Simulation summary

## FeScF<sub>6</sub> (space group R-3, no. 148)
r²SCAN+U results
elastic constant (C11): 50.6 GPa
elastic constant (C12): -27.7 GPa
elastic constant (C13): 15.9 GPa
elastic constant (C33): 82.0 GPa
elastic constant (C44): 44.1 GPa
elastic constant (C14): -22.2 GPa

## ScTa<sub>2</sub>B<sub>6</sub> (space group P6/mmm, no. 191)
r2SCAN results
elastic constant (C11): 631 GPa
elastic constant (C12): 91.3 GPa
elastic constant (C13): 153 GPa
elastic constant (C33): 462 GPa
elastic constant (C44): 261 GPa